HSE12 gives tetragonal Al1 Mg2 Zr2 [I4/mmm] a density of states within about 0.2 eV of the Fermi level of 0.501 states/eV per atom.
BEEF-vdW predicts that Zr3S2Se2Te2 [P-3m1] (-1% biaxial strain in the (0001) plane) has a density of states within about 0.2 eV of the Fermi level of 0.246 states/eV per atom, an energy relative to the unstrained cell of 2.038 meV/atom and a mean in-plane stress, positive in tension of -1.143 GPa.
HSE12s gives orthorhombic Pt1 Ta5 [Cmmm] a density of states within about 0.2 eV of the Fermi level of 0.644 states/eV per atom, a shear modulus (Hill average) of 69.50 GPa, a Young's modulus (Hill average) of 189.3 GPa, a Poisson's ratio (Hill average) of 0.362, a longitudinal speed of sound in a polycrystal of 4.277 km/s and a transverse speed of sound in a polycrystal of 1.991 km/s.
HSE12s predicts that tetragonal As2 Np1 [P4/nmm] has a density of states within about 0.2 eV of the Fermi level of 0.268 states/eV per atom, a spin polarisation near the Fermi level of 12.58 % and a largest spin moment on one atom of 2.968 μB. Measurements on it find an ordered moment of 1.45 μB (ZrSiS type, for Np).